[r2SCAN+rVV10] Ca2La2TeSe3 (R-3m): minimum ħω_p over polarizations = 3.19 eV, second-largest principal plasma energy ħω_p as a fraction of the largest = 1, total solar absorptance of a smooth, flat surface = 64 %, luminous transmittance in daylight (200 nm film) = 10 %, plasmonic quality factor −ε_1/ε_2 at 555 nm = 0.00, R(555 nm) = 10 %
[r²SCAN] Zn4SeTe2S (Cm), +1.6% uniaxial strain along [001], other dimensions held: CBM effective mass = 0.15 m_0